[PBE surface energies in the Wulff construction] AuAl₂ (C₁) evaluated at 0.75 on the Al-richness scale: contribution of the dominant facets to the total surface area = 55.7 %